Q: What does an independent-particle absorption spectrum (r2SCAN, shifted to HSE06's gap) give for ZrCu2Sr2Se5 (space group C2/m) (gap: HSE06, wavelength: 589, thickness: 500)?
A: The calculated absorption onset relative to the band gap is 0.24 eV, the real part of the complex refractive index at 589 nm is 3.76 and the double refraction for 589 nm light is 1.585.